| compound | symmetry | theory | result |
|---|---|---|---|
| NaInGeSe₄ | #82 | r2SCAN+rVV10, without spin-orbit coupling, at 300 K | conduction-band density of states effective mass 0.29 m₀; hole density-of-states effective mass 2.94 m₀ |
| ordered Mg₀.₂₅Zn₀.₇₅Te | #121 | a calculation of effective masses (r2SCAN on HSE06's structure, without spin-orbit coupling) | conduction-band density of states effective mass 0.14 m₀; hole density-of-states effective mass 1.89 m₀; direction-averaged hole mass 0.62 m₀; minimum CB to CB+1 separation ΔE_min around the CBM 0.82 eV; electron effective mass in the lightest direction 0.15 m₀; maximum directional electron effective mass 0.16 m₀ |